DFT results

crystal, symmetry, method, absorptive part of the interband relative permittivity at 3 eV, absorptive part of the interband relative permittivity at 5 eV
La4IrPd, P21/m, r²SCAN, 11, 7.4